Calculated properties

Crystal, Space group, System, observed, Theory, Remark, Calculated energy band gap [eV]
Hg7S2Se3Te2, R3m, -, -, HSE12s, -, 0.00
Nb3TeI3Cl4, P3m1, -, -, DFT-HSE06, -, 1.57
chalcopyrite SnZnAs2, -, "(001) plane strained biaxially by +1%, remaining dimensions unchanged", unstrained SnZnAs2 (I-42d): band gap 0.7 eV, GW (G₀W₀@HSE06), -, 0.63
Cu4NiRu5, "P3m1, No. 156", -, -, v2-sregTM, -, 0.00
PdMnYP2, "I-4m2, No. 119", lattice fixed to that of YMnNiP2, -, DFT-HSE06, -, 0.00
MoMnN2, "Pbcm, No. 57", -, -, DFT-HSE06, -, 1.24
Cd4ZnSe5, I-4, -2.4% biaxial strain in the (001) plane, -, DFT-HSE06, -, 1.59
Mo2CrSi, Ama2, -, -, DFT-r2SCAN, -, 0.00
InGa2AlN2P2, Pm, -, -, HISS, -, 0.17
Tl3NpS3, P21/m, -, -, r2SCAN+rVV10, -, 0.00
HfCaSi2O7, "C2, No. 5", -, -, DFT-HSE06, -, 6.95
Nd2Li3Te12Se2, "P-4m2, No. 115", -, -, vdW-DF3-opt2, 4f levels left out, 0.00
SiI3, Pnma, -, -, HSE06+D3, -, 3.66
CsTl2Zn2Cl7, R32, -, -, r2SCAN+rVV10, -, 4.16
kesterite-type ZnAg2GeSe4, -, -, -, DFT-HSE06, -, 1.26
NpTeO5, -, sheet, -, HISS, -, 4.27
CoSi, "Pnma, No. 62", (001) in-plane biaxial strain of -1.2%, -, DFT-HSE06, -, 0.00
SrBaOTe, "P4/nmm, No. 129", -, -, DFT-HSE06, -, 2.50
Fe3Pt4Co, "I4/mmm, No. 139", -, -, PBEsol+DMFT, not the ground state, 0.00
Ag5TlF6, "C2/m, No. 12", -, -, DFT-HSE06, -, 2.52
Co7Mg4P6, "Im-3m, No. 229", -, -, DFT-r2SCAN, -, 0.00
CuBiO2, "P63/mmc, No. 194", -, -, DFT-HSE06, -, 1.48
ordered Hg0.25Cd0.75Se, "P-43m, No. 215", -, -, DFT-HSE06, -, 1.06
PaGdBa2O6, "C2/m, No. 12", -, -, DFT-r2SCAN, -, 3.62